Calculated properties

Calculations on PdAgIO6 [P-31c] with r²SCAN yield a gap slope with pressure of -53.1 meV/GPa, a computed gap slope with log volume of 3.88 eV, a computed least direct gap slope with log volume of 3.03 eV and a hydrostatic bulk modulus of 73.1 GPa.

Calculations on PdBi4O7 [C2/m] with r²SCAN yield a gap slope with pressure of -10.1 meV/GPa, a computed gap slope with log volume of 1.08 eV, a computed least direct gap slope with log volume of 0.17 eV and a hydrostatic bulk modulus of 107 GPa.